Co2FeGa(110) [Fm-3m] on top of Bi2S3(100) [Pnma]
functional: r²SCAN+rVV10
minimum interfacial distance: 2.19 Å
interfacial dipole shift: 0.13 eV